crystal; space group; system; functional; remark; result
NdCrS₃; Pnma; at 300 kelvin; DFT (r2SCAN); -; "median vg (heat carriers, lowest-κ direction) 2.1 km/s; median lifetime of heat-carrying phonons along the direction of lowest thermal conductivity 15 ps"
ZnSbBO₅; C2/c; -; DFT (r2SCAN); -; "formation energy relative to the convex hull 87 meV atom⁻¹; cohesive energy per atom 4.90 eV per atom; calculated density 5.63 g/cc; ΔEf with SOC -1.840 eV per atom"
Bi₂In₂O₇; Fd3̄m; -; DFT (r2SCAN); -; cell volume per atom 13.8 Å³ per atom
C₁₂H₁₀Cl₂N₂O₄Pd; P1̄; -; r2SCAN+rVV10; -; "formation energy relative to the convex hull 204 meV atom⁻¹; cohesive energy per atom 5.02 eV per atom; calculated density 2.14 g/cc"
YSF (0001) [P6₃/mmc]/Ca₃AsN (110) [Pnma] heterostructure; -; -; r2SCAN+rVV10 with HSE06 band edges; -; "valence band offset Ev(film) − Ev(substrate) -3.16 eV; conduction band offset Ec(film) − Ec(substrate) -1.26 eV"
GeRu2O6; P-31m; -; WC; -; net spin moment 0.16 μB/atom
Ni₅InGa₂; I4/mmm; -; DFT (r2SCAN); -; "Ni 3d projected DOS at the Fermi level (states/eV per Ni atom) 0.64; In 5s projected DOS at the Fermi level (states/eV per In atom) 0.098; In 5p projected DOS at the Fermi level (states/eV per In atom) 0.21; Ga 4s projected DOS at the Fermi level (states/eV per Ga atom) 0.023; Ga 4p projected DOS at the Fermi level (states/eV per Ga atom) 0.29"
CaBi₂O₆; P3̄1m; -; DFT (r2SCAN); -; "shear elastic modulus 43.5 GPa; elastic modulus (E) 112 GPa; Poisson ratio 0.29; calculated density 6.94 g/cc; inverse volume compressibility 80.5 GPa; Ranganathan–Ostoja-Starzewski anisotropy index 0.65"
Cs₄US₅; I4; -; r2SCAN+rVV10; -; "shortest U–S distance 2.50 Å; shortest Cs–S distance 3.38 Å"
MgZr₃; I4/mmm; +0.75% (001) biaxial strain; DFT (r2SCAN); -; lowest optical-branch frequency at the BZ center (negative for an imaginary mode) 107.5 cm-1
CeEuPt₂Ge₄; Amm2; -; DFT (r2SCAN); -; "intraband plasma frequency 3.29 eV; Fermi velocity vF (rms) 3.84 ×10⁵ m/s; product of electrical resistivity ρ and carrier mean free path λ 19.1 ×10⁻¹⁶ Ω m²; lowest Drude plasma frequency 2.01 eV; largest intraband plasma frequency 4.09 eV; best-axis ρλ 12.3 ×10⁻¹⁶ Ω m²"
MnPt₁₂Sn₃; P4/mmm; -; DFT (r2SCAN); -; "Mn 3d projected DOS at the Fermi level (states/eV per Mn atom) 0.18; Pt 5d projected DOS at the Fermi level (states/eV per Pt atom) 0.58; Sn 5s projected DOS at the Fermi level (states/eV per Sn atom) 0.042; Sn 5p projected DOS at the Fermi level (states/eV per Sn atom) 0.075"
Pb (110) [Fm3̄m] grown on GeTe (112̄0) [R3m]; -; -; r2SCAN+rVV10; -; "smallest cross-interface atomic separation 2.93 Å; interfacial dipole shift -0.663 eV"
Sc₃VO₇; C222₁; -; r2SCAN with spin–orbit coupling; -; "intrinsic Seebeck coefficient along the a axis at 900 K 839 uV/K; b-axis Seebeck coefficient αb (undoped, T = 900 K) 549 uV/K; Sc (undoped, 900 K) -609 uV/K"
TiPt₃Zn₂; P4/mmm; -; DFT (r2SCAN); -; "elastic stiffness C11 328 GPa; elastic stiffness C12 113 GPa; elastic stiffness C13 164 GPa; elastic stiffness C33 254 GPa; elastic stiffness C44 97.7 GPa; elastic stiffness C66 64.2 GPa"
amorphous HfSiO₄ covered by crystalline MoTaN₂, with 7 interfacial O atoms per nm²; -; -; DFT (r2SCAN); a learned potential made the glass; work function of the separated electrode 6.033 eV
Rb2KWS4; I-4; -; r2SCAN+rVV10; -; "formation energy relative to the convex hull 94 meV atom⁻¹; cohesive energy per atom 3.99 eV per atom; calculated density 3.31 g/cc; ΔEf with SOC -1.070 eV per atom"
KFe2Al3Si2O10(OH)2; P1; -; r2SCAN+U; -; enthalpy of formation -2.65 eV per atom
ZrW2Mo5; I4/mmm; -; LAK; -; average DOS within approximately ±0.2 eV of the Fermi level 0.492 states/eV per atom
La₂NBr₂F; Ibam; Br interstitial, at the chemical potential limit most favorable to the defect; r2SCAN with HSE06 band edges; -; formation energy with the Fermi level at midgap 4.08 eV
Li₈N₂Te; I4₁md; -; DFT (r2SCAN); without LO-TO splitting; top zone-centre optical mode 648 cm-1
Rb₂AgNbS₄; Fddd; interstitial H atom, at the chemical potential limit most favorable to the defect; r2SCAN+rVV10 with HSE06 band edges; -; formation energy with the Fermi level at midgap 1.81 eV
Rb₂NaGeBr₅; Cmc2₁; -; r2SCAN+rVV10; -; "average atomic basin volume of rubidium from Bader analysis 28.4 Å3; average atomic basin volume of sodium from Bader analysis 10.4 Å3; average atomic basin volume of germanium from Bader analysis 20.3 Å3; average atomic basin volume of bromine from Bader analysis 41.9 Å3"
skippenite (Bi2Se2Te); R-3m; +3.6% shear strain between [1-100] and [11-20]; optB86b-vdW; -; lowest optical-branch frequency at the BZ center (negative for an imaginary mode) 41.61 cm-1
Rb₂Ti₂Se₅; C2/c; -; r2SCAN+rVV10; -; computed band gap Eg 1.17 eV
CuAuTeSe3; P21/m; -; HSE06 with spin–orbit coupling; -; "S (undoped, 300 K) -47 uV/K; S (undoped, 600 K) -45 uV/K; S (undoped, 900 K) -54 uV/K"
Cu8Al; I4/mmm; -; DFT (r2SCAN); -; "shear elastic modulus 55.8 GPa; elastic modulus (E) 150 GPa; Poisson ratio 0.34; calculated density 8.43 g/cc; inverse volume compressibility 158 GPa; Ranganathan–Ostoja-Starzewski anisotropy index 2.3"
C₆H₃I₃; P2₁2₁2₁; P = 4.5 GPa; PET-MAD-S 1.6+D3(BJ) (machine-learned potential); -; lowest optical-branch frequency at the BZ center (negative for an imaginary mode) 36.77 cm-1
Co₂As; Amm2; -; DFT (r2SCAN); metallic, and in good metals electrons carry most of the heat; "B/G ratio 2.42; compressional wave velocity 5.48 km/s; shear wave velocity 2.83 km/s; mean sound speed 3.17 km/s; Debye temperature TD 411 K; κL,min 1.2 W/(m·K)"
LuYAl₂O₆; Pmn2₁; -; hybrid DFT (HSE06); -; "computed min. direct gap 7.75 eV; computed fundamental gap including spin–orbit effects 7.68 eV; calculated density 6.85 g/cc; signed distance to the hull of all other phases (positive above) 16 meV atom⁻¹"
NaMnPaSe₄; Imma; -; r2SCAN+rVV10; -; VB1–VB2 splitting in the spin channel of the VBM 0.00 eV
MgYNiCu; F-43m; -; DFT (r2SCAN); -; cell volume per atom 17.4 Å³ per atom